B1 MgS / r2SCAN+rVV10 / unit cell volume 139.8 Å³ / number of atoms in the cell 8
tetradymite-type Sb2SeTe2 in R-3m / rVV10 / conventional cell volume (hexagonal axes, 15 atoms) 485.2 Å³ / volume per atom 32.35 Å³
AgCuBr4 in C2/c / rev-vdW-DF2 / unit cell volume 614.6 Å³ / number of formula units Z 4
Zr3Os5Al in R-3m / GGA-PBE / conventional cell volume (hexagonal axes, 54 atoms) 913.1 Å³ / volume per atom 16.91 Å³
Y2Cu2In in C2/m / PET-OMAD-S (machine-learned potential) / cell volume (Z = 2) 205.8 Å³
ZrRh in Pm-3m / r²SCAN / cell volume 35.30 Å³ / number of atoms in the cell 2
IrPtSi in F-43m / r²SCAN / unit cell volume (Z = 4) 179.2 Å³ / volume per atom 14.93 Å³
B2 PtZr / GGA-PBEsol / volume of the unit cell (Z = 1) 36.33 Å³
Ruddlesden–Popper Ba3Zr2O7 / r²SCAN / volume of the conventional unit cell 386.3 Å³ / number of formula units Z 2
HfSiO4 in I41/amd / GGA-PBE / unit cell volume (Z = 4) 265.6 Å³
AgYS2 in I41/amd / GGA-PBEsol / unit cell volume 334.3 Å³ / number of atoms in the cell 16 / volume per atom 20.90 Å³
C20H10ClFN2O in P-1 / r2SCAN+rVV10 / unit cell volume (70 atoms) 716.1 Å³ / volume per atom 10.23 Å³
KNa4In2 in C2/m / r²SCAN / cell volume (Z = 2) 435.1 Å³
CBrN in P4/nmm / rVV10 / conventional cell volume 132.4 Å³ / number of atoms in the cell 6 / volume per atom 22.06 Å³
Co4Al3Si in P4/mmm / r²SCAN / volume of the conventional unit cell (8 atoms) 88.72 Å³
SnSi7 in Cmm2 / GFN1-xTB (tight binding) / conventional cell volume 388.3 Å³ / number of formula units Z 2 / volume per atom 24.27 Å³